DFT results

TcPt3 (I4/mmm, tetragonal) was studied in r2SCAN, where its plasma frequency equals 3.59 eV, its rms Fermi velocity equals 3.61 ×10⁵ m/s, its resistivity times mean free path equals 14.9 ×10⁻¹⁶ Ω m², its lowest plasma frequency equals 2.75 eV, its highest plasma frequency equals 3.94 eV and its resistivity times mean free path along best axis equals 12.5 ×10⁻¹⁶ Ω m².
N-type carriers in BeGeN2 (Pna21, orthorhombic) was studied in HSE06 with spin–orbit coupling, where its highest power factor over relaxation time (with a coefficient of at least 100 microvolt per K, 600 K) equals 6.7 ×10¹⁰ W/(m K² s) and its highest power factor over relaxation time (with a coefficient of at least 100 microvolt per K, 900 K) equals 13 ×10¹⁰ W/(m K² s).
Within r2SCAN, YSc2Se4 (Cmcm, orthorhombic) is found to have an electrons per atom (filled shells, Y 4d) of 1.8, an electrons per atom (filled shells, Sc 3d) of 1.8, an electrons per atom (filled shells, Se 4p) of 4.8 and a band centre from the Fermi level (filled shells, Se 4p) of -4.51 eV.
Within r2SCAN, CaNb16O40 (I4/mmm, tetragonal) is found to have a volume of 14.0 Å³ per atom.
Ba4Ag2Au5 (P2/m, monoclinic) was studied in r2SCAN, where its states at Fermi level with spin-orbit coupling equals 0.31 per eV per atom.
Li6Tl3In (P21/m, monoclinic) was studied in r2SCAN, where its states at the Fermi level per eV per atom of its element (Tl 6s) equals 0.074, its states at the Fermi level per eV per atom of its element (Tl 6p) equals 0.59, its states at the Fermi level per eV per atom of its element (In 5s) equals 0.075 and its states at the Fermi level per eV per atom of its element (In 5p) equals 0.54.
Within HSE06, InGa2P3 (I-4m2, tetragonal) (under biaxial strain of +2.4% in the (001) plane) is found to have a calculated band gap of 1.79 eV.
AgGaTe3 (C2/c, monoclinic) was studied in r2SCAN+rVV10, where its electrons per atom (filled shells, Ag 4d) equals 9.9, its band centre from the valence band top (filled shells, Ag 4d) equals -4.32 eV, its electrons per atom (filled shells, Ga 4s) equals 1.2, its band centre from the valence band top (filled shells, Ga 4s) equals -7.06 eV, its electrons per atom (filled shells, Ga 4p) equals 1.8 and its electrons per atom (filled shells, Te 5s) equals 1.8.
Within r2SCAN, Ti3Pt4Bi2Sb2 (I-42m) is found to have an energy above hull of 16 meV/atom, a cohesive energy of 4.96 eV/atom, a density of 10.83 g/cm³ and a formation energy with spin-orbit coupling of -0.705 eV/atom.
Within GAM, the (110) surface of MgCd2Te3 (Cmc21) (4.5 Å film) (remark: doubtful: it includes the strain energy of another functional's geometry) is found to have a surface energy of 0.17 J/m².
Within r2SCAN+rVV10, a film of cubic Li2S (110) on cubic GaP (110) is found to have a work of separation of 1.31 J/m², a shortest distance across of 2.43 Å and an interface dipole of -1.47 eV.
The Ag vacancy (V_Ag) in AgGaSiSe4 (I-4, tetragonal) was studied in HSE06, where its transition level above valence band (+1/0) equals 0.06 eV, its transition level below conduction band (+1/0) equals 2.58 eV, its transition level above valence band (0/-1) equals 0.14 eV and its transition level below conduction band (0/-1) equals 2.50 eV.
S on Zn's site in ZnAl2S4 (Fd-3m) was studied in r2SCAN with HSE06 band edges, where its zero phonon line (hole capture at charge -1) equals 2.09 eV, its relaxation energy (hole capture at charge -1) equals 1.00 eV, its mean phonon energy (hole capture at charge -1) equals 22 meV, its lower bound on the Huang Rhys factor (hole capture at charge -1) equals 46.2, its classical barrier to nonradiative capture (hole capture at charge -1) equals 0.30 eV and its emission peak if radiative (hole capture at charge -1) equals 1.09 eV.
Ag2CuVO4 (P1) was studied in r2SCAN+rVV10, where its density equals 6.26 g/cm³, its energy above competing phases equals 61 meV/atom and its cohesive energy equals 4.67 eV/atom.
Within r2SCAN, the interface between IrO2 and AlN (10-10) is found to have an interface energy of -1.73 J/m².
C16H24N6O22 (P-1) was studied in r2SCAN+rVV10, where its mean Bader charge (C) equals 1.19 e, its mean Bader charge (H) equals 0.62 e, its mean Bader charge (O) equals -1.24 e and its mean Bader charge (N) equals -1.11 e.